Calculations on a Mo-for-Ti substitution in TiCr<sub>2</sub> in Fd-3m (1 of 8 replaced) with DFT-PBEsol yield a mean density of states in a window of roughly ±0.4 eV centred on E<sub>F</sub> of 0.678 states/eV per atom.
With HISS, we obtain for Hf substituting for Ti in ZrTiCu in P4/nmm (1 in 8) a mean density of states in a window of roughly ±0.4 eV centred on E<sub>F</sub> of 0.425 states/eV per atom.
Calculations on Sc<sub>4</sub>Ag<sub>4</sub>Al<sub>3</sub>In in Imm2 with optB88-vdW yield a mean density of states in a window of roughly ±0.4 eV centred on E<sub>F</sub> of 0.709 states/eV per atom.
Calculations on Ba2CaCu2Tl2O8 in I4/mmm (at 8 GPa) with r²SCAN+rVV10 yield a mean density of states in a window of roughly ±0.4 eV centred on E<sub>F</sub> of 0.144 states/eV per atom.
With DFT-PBEsol, we obtain for a neutral vacancy on the Y sublattice (4-fold site) in Y<sub>4</sub>InS<sub>2</sub> in P2<sub>1</sub>/m (28-site supercell) a mean density of states in a window of roughly ±0.4 eV centred on E<sub>F</sub> of 0.631 states/eV per atom.
With AM05, we obtain for PbTiSe3 in P-1 a mean density of states in a window of roughly ±0.4 eV centred on E<sub>F</sub> of 0.326 states/eV per atom.
Calculations on a S-for-P substitution in PdWP<sub>2</sub> in P6<sub>3</sub>/mmc (1 of 16 replaced) with r²SCAN+SOC yield a mean density of states in a window of roughly ±0.4 eV centred on E<sub>F</sub> of 0.271 states/eV per atom.
With DFT (r2SCAN), we obtain for SrCaRh<sub>2</sub>O<sub>2</sub> in Pmmm (2:2 superlattice) a mean density of states in a window of roughly ±0.4 eV centred on E<sub>F</sub> of 0.627 states/eV per atom.
With r²SCAN+D3(BJ), we obtain for MgCu<sub>2</sub>SnSe<sub>4</sub> in P-42m (remark: doubtful: the average over energy may be far from the value at the Fermi level itself, and can even change the other way) a mean density of states in a window of roughly ±0.4 eV centred on E<sub>F</sub> of 0.206 states/eV per atom.
Calculations on V<sub>3</sub>C<sub>2</sub>Si in P6<sub>3</sub>/mmc with DFT-PBEsol yield a mean density of states in a window of roughly ±0.4 eV centred on E<sub>F</sub> of 0.683 states/eV per atom, a Voigt–Reuss–Hill shear modulus of 139.1 GPa, a Young's modulus (Voigt–Reuss–Hill average) of 349.8 GPa, an elastic stiffness coefficient c<sub>11</sub> of 382.7 GPa, an elastic stiffness coefficient c<sub>12</sub> of 141.8 GPa and an elastic stiffness coefficient c<sub>13</sub> of 177.3 GPa.
With LDA+SOC, we obtain for Mg<sub>4</sub>IrMn in I422 a mean density of states in a window of roughly ±0.4 eV centred on E<sub>F</sub> of 0.810 states/eV per atom, a largest on-site spin moment of 3.358 Bohr magnetons and a maximum on-site orbital magnetic moment (absolute value) of 0.037 Bohr magnetons.
With r²SCAN+D3(BJ), we obtain for V8O15 in P-1 (+2.25% uniaxial strain along [010]) a mean density of states in a window of roughly ±0.4 eV centred on E<sub>F</sub> of 0.400 states/eV per atom, a spin polarization around the Fermi energy of 99.81 % and a largest on-site spin moment of 1.222 Bohr magnetons.
With r²SCAN+rVV10, we obtain for a neutral vacancy on the Ga sublattice (site 2 of 4) in Sc<sub>2</sub>TiGa<sub>9</sub> in P4/mmm (24-site supercell) a mean density of states in a window of roughly ±0.4 eV centred on E<sub>F</sub> of 0.348 states/eV per atom.
With DFT (r2SCAN), we obtain for MgIn<sub>3</sub>Ga<sub>2</sub>O<sub>8</sub> in Imm2 a mean density of states in a window of roughly ±0.4 eV centred on E<sub>F</sub> of 0.093 states/eV per atom, a maximum zone-centre vibrational frequency of the computational cell of 593.9 cm^-1 and an excess enthalpy over a mechanical mixture of F-43m MgGa<sub>5</sub>O<sub>8</sub> and F-43m MgIn<sub>5</sub>O<sub>8</sub> of 17.33 meV atom⁻¹.
Calculations on Dy<sub>4</sub>Pt<sub>4</sub>BiSb<sub>3</sub> in P-43m with hybrid DFT (HSE06) (remark: doubtful) yield a mean density of states in a window of roughly ±0.4 eV centred on E<sub>F</sub> of 1.007 states/eV per atom.
With optB86b-vdW, we obtain for Sr<sub>3</sub>Ta<sub>2</sub>O<sub>3</sub>S<sub>4</sub> in P6<sub>3</sub> (lattice fixed to that of Ba<sub>3</sub>Ta<sub>2</sub>O<sub>3</sub>S<sub>4</sub>) a mean density of states in a window of roughly ±0.4 eV centred on E<sub>F</sub> of 0.289 states/eV per atom.
Calculations on Al substituting for Si (site 1 of 2) in Mo4Co4GeSi3 in C2 (1 in 9) with r²SCAN+SOC yield a mean density of states in a window of roughly ±0.4 eV centred on E<sub>F</sub> of 0.671 states/eV per atom.
Calculations on Mn substituting for Cu (next to 6 Cu, 3 Mg and 3 Sr) in SrMg3Cu8 in P3m1 (1 in 24) with DFT (r2SCAN) yield a mean density of states in a window of roughly ±0.4 eV centred on E<sub>F</sub> of 0.370 states/eV per atom, a spin polarization around the Fermi energy of -6.35 %, a total magnetic moment per cell of 4.166 Bohr magnetons and a largest on-site spin moment of 4.088 Bohr magnetons.
With vdW-DF2, we obtain for a Sb-for-Sn substitution in Pt<sub>7</sub>Sn in Fm-3m (1 of 4 replaced) a mean density of states in a window of roughly ±0.4 eV centred on E<sub>F</sub> of 1.156 states/eV per atom.
Calculations on BaPdSn in P2<sub>1</sub>3 with DFT-PBEsol yield a mean density of states in a window of roughly ±0.4 eV centred on E<sub>F</sub> of 0.375 states/eV per atom, a Voigt–Reuss–Hill shear modulus of 15.25 GPa, a Young's modulus (Voigt–Reuss–Hill average) of 41.62 GPa, an elastic stiffness coefficient c<sub>11</sub> of 69.38 GPa, an elastic stiffness coefficient c<sub>12</sub> of 42.42 GPa and an elastic stiffness coefficient c<sub>44</sub> of 16.55 GPa.
With DFT (r2SCAN), we obtain for TaNb6C2N5 in P-6m2 a mean density of states in a window of roughly ±0.4 eV centred on E<sub>F</sub> of 0.367 states/eV per atom.
With hybrid DFT (HSE06), we obtain for Sc2TaC2 in C2/c a mean density of states in a window of roughly ±0.4 eV centred on E<sub>F</sub> of 0.287 states/eV per atom.
With DFT (r2SCAN), we obtain for neutral Nb on the Zr site (site 1 of 2) in Zr<sub>2</sub>Ti<sub>2</sub>NbN<sub>5</sub> in R3m (40-site supercell) (remark: doubtful: the cells may differ in a second way, such as a distortion that only some of them made, so their differences needn't come from the stated change) a mean density of states in a window of roughly ±0.4 eV centred on E<sub>F</sub> of 0.376 states/eV per atom.
With BEEF-vdW, we obtain for a Te-for-Cl substitution (site 1 of 3) in Ru<sub>2</sub>Cl<sub>5</sub>Br in Amm2 (1 of 20 replaced) a mean density of states in a window of roughly ±0.4 eV centred on E<sub>F</sub> of 0.691 states/eV per atom.
Calculations on a neutral vacancy on the Co sublattice (site 4 of 4) in TiWCo<sub>8</sub>Al<sub>2</sub> in P3m1 (36-site supercell) with DFT-PBEsol yield a mean density of states in a window of roughly ±0.4 eV centred on E<sub>F</sub> of 1.237 states/eV per atom, a spin polarization around the Fermi energy of -11.40 %, a total magnetic moment per cell of 11.21 Bohr magnetons and a largest on-site spin moment of 1.072 Bohr magnetons.
With HISS, we obtain for neutral Au on the Sb site in Au<sub>2</sub>Ga<sub>2</sub>Sb in P6<sub>3</sub>/mmc (30-site supercell) a mean density of states in a window of roughly ±0.4 eV centred on E<sub>F</sub> of 0.291 states/eV per atom.
Calculations on Ag substituting for Pd in L12 TiPd3 in Pm-3m (1 in 24) with OFR2 (remark: doubtful) yield a mean density of states in a window of roughly ±0.4 eV centred on E<sub>F</sub> of 1.040 states/eV per atom.
Calculations on BaLiAgGa in P2/m (1:1 superlattice) with mBEEF yield a mean density of states in a window of roughly ±0.4 eV centred on E<sub>F</sub> of 0.570 states/eV per atom.
Calculations on a Si-for-Ga substitution in Mg<sub>2</sub>Ga<sub>2</sub>Al<sub>3</sub> in C2/m (1 of 8 replaced) with DFT (r2SCAN) yield a mean density of states in a window of roughly ±0.4 eV centred on E<sub>F</sub> of 0.269 states/eV per atom.
Calculations on neutral Ag on the Te site (next to 4 Ni) in AgNi<sub>5</sub>Te<sub>8</sub> in I-4m2 (28-site supercell) with r²SCAN+SOC yield a mean density of states in a window of roughly ±0.4 eV centred on E<sub>F</sub> of 0.560 states/eV per atom.
With BEEF-vdW, we obtain for neutral interstitial N in LaAg<sub>5</sub> in F-43m (24-site supercell) a mean density of states in a window of roughly ±0.4 eV centred on E<sub>F</sub> of 0.464 states/eV per atom.
With MGGAC, we obtain for a Pt-for-Au substitution (next to 2 Al, 7 Au and 1 Sr) in SrAu<sub>10</sub>Al<sub>2</sub> in P-1 (1 of 20 replaced) a mean density of states in a window of roughly ±0.4 eV centred on E<sub>F</sub> of 0.253 states/eV per atom.